Computed values

CeWO$_4$Cl in Pc, monoclinic by BLYP -> spin moment of Ce 0.93 μB